According to DFT-r2SCAN, MgNiY (#189) has an energy above the convex hull of 33 meV per atom, an energy of cohesion of 3.75 eV per atom, a DOS at the Fermi level of 0.91 per eV per atom, a bare electronic specific heat coefficient γ of 6.39 mJ/(mol K²) and a ρ of 4.75 g/cm3. According to DFT-r2SCAN, BCu2H2LiO10P2 (#15) has a constant-volume heat capacity at 50 K of 36 J/(mol K), a constant-volume heat capacity at 100 K of 101 J/(mol K), a constant-volume heat capacity at 200 K of 202 J/(mol K), a constant-volume heat capacity at 298 K of 270 J/(mol K), a constant-volume heat capacity at 600 K of 369 J/(mol K) and a constant-volume heat capacity at 1000 K of 409 J/(mol K).